[r2SCAN+rVV10] monoclinic Ba₂ZnGeO (No. 11): unit cell volume = 257.8 Å³, number of formula units Z = 2, volume per atom = 25.78 Å³
[PET-OMat-S (machine-learned potential)] orthorhombic Pt₃Li₃ZnGe (No. 25): unit cell volume (Z = 1) = 115.4 Å³
[PBE+D3(BJ)] orthorhombic LiHO (No. 26): unit cell volume = 92.82 Å³, number of atoms in the cell = 12
[r2SCAN+rVV10] hexagonal LiBa₆SbN₂ (No. 187): unit cell volume (Z = 1) = 348.5 Å³
[PET-OMat-S (machine-learned potential)] orthorhombic MgFeF₄ (No. 65): unit cell volume = 145.0 Å³, number of formula units Z = 2
[HSEsol] BaCdOTe (P63mc): unit cell volume = 218.5 Å³, number of atoms in the cell = 8
[r2SCAN] trigonal Nb₂In₁₁S₄ (No. 164): unit cell volume = 409.2 Å³, number of formula units Z = 1
[PBEsol] cubic Li₂AuSn (No. 216): unit cell volume = 266.9 Å³, number of atoms in the cell = 16
[HSE06] orthorhombic InAl₂P₂Sb (No. 44): unit cell volume = 297.1 Å³, number of atoms in the cell = 12, volume per atom = 24.76 Å³
[SevenNet-0+D3(BJ) (machine-learned potential)] rhombohedral VCr₂AlO₆ (No. 146) (remark: not the ground state): unit cell volume (hexagonal axes) = 298.0 Å³, number of formula units Z = 3
[PBEsol] orthorhombic Ba₂SrY₃Ag₃Ga₃ (No. 44): unit cell volume = 628.0 Å³, number of atoms in the cell = 24
[HISS] monoclinic Pb₃Sn₃Se₂Te₄ (No. 12): unit cell volume (24 atoms) = 760.3 Å³
[PBEsol] HfNb5Pd2 (Immm): unit cell volume = 273.3 Å³, number of formula units Z = 2
[PBE] orthorhombic CaLaScO₄ (No. 36): unit cell volume (28 atoms) = 403.2 Å³
[r2SCAN] tetragonal Rh₂ZnGe (No. 123): unit cell volume (4 atoms) = 54.29 Å³
[PET-OMat-S+D3(BJ) (machine-learned potential)] monoclinic Al₇InP₂As₂Sb₄ (No. 8): unit cell volume = 821.3 Å³, number of atoms in the cell = 32
[r2SCANh] wurtzite MgTe (P63mc): unit cell volume (4 atoms) = 134.6 Å³, volume per atom = 33.65 Å³
[optB88-vdW] SnSTe (P63mc): unit cell volume (6 atoms) = 174.3 Å³
[MACE-MPA-0 (machine-learned potential)] orthorhombic SnW₂SiO₈ (No. 44): unit cell volume = 273.3 Å³, number of formula units Z = 2, volume per atom = 11.39 Å³
[PBE] ScPdSn (Pnma): unit cell volume = 241.4 Å³, number of formula units Z = 4, volume per atom = 20.12 Å³
[AM05] tetragonal SrBaH₄ (No. 123): unit cell volume = 112.1 Å³, number of atoms in the cell = 6
[r2SCAN+U] monoclinic Bi₂MnTiO₆ (No. 6): unit cell volume = 145.7 Å³, number of formula units Z = 1, volume per atom = 14.57 Å³
[r2SCAN] tetragonal Au₂AgGa (No. 139): unit cell volume = 136.6 Å³, number of formula units Z = 2
[PET-OMat-S (machine-learned potential)] tetragonal Tl₂AlInSe₄ (No. 121): unit cell volume = 459.7 Å³, number of formula units Z = 2
[LDA] trigonal CdZnSe₂ (No. 156): unit cell volume = 96.63 Å³, number of formula units Z = 1
[PBEsol] monoclinic La₃Al₂Ge₄ (No. 12): unit cell volume = 405.3 Å³, number of atoms in the cell = 18
[OFR2] cubic Ti₃NbAl₁₂ (No. 229): unit cell volume = 492.3 Å³, number of formula units Z = 2
[r2SCAN+D4] monoclinic MoO₂(OH)₂·H₂O (No. 5): unit cell volume = 209.4 Å³, number of formula units Z = 2
[r2SCAN+SOC] cubic Rb₂NaCdF₆ (No. 225): unit cell volume = 657.8 Å³, number of formula units Z = 4
[PBE] CdCoO2 (P-4m2) (remark: not the ground state): unit cell volume (4 atoms) = 55.74 Å³, volume per atom = 13.93 Å³
[PBEsol] Mg4Zn2In (R-3m): unit cell volume (hexagonal axes, 21 atoms) = 430.4 Å³, volume per atom = 20.50 Å³
[r2SCAN] YCoSn (Pnma): unit cell volume (12 atoms) = 252.8 Å³, volume per atom = 21.07 Å³